PbSi4C [Imm2, #44]; DFT (r2SCAN); volume of the conventional unit cell (Z = 2) 231.0 Å³
Cs2NiH6 [P-3m1, #164]; r²SCAN+rVV10; cell volume V 147.0 Å³; number of formula units Z 1
PO2 [I41/amd]; DFT (r2SCAN); conventional cell volume 118.8 Å³; number of atoms in the cell 12
Cd5MgS5Se [P31m, #157]; DFT (r2SCAN); unit cell volume 305.7 Å³; number of atoms in the cell 12; volume per atom 25.48 Å³